Computed values

| Formula | Space group | Method | Average screening-induced shift of the oxygen 1s level [eV] |
|---|---|---|---|
| Al1 Mo1 O7 V1 | Pnma, No. 62 | r²SCAN | 1.59 |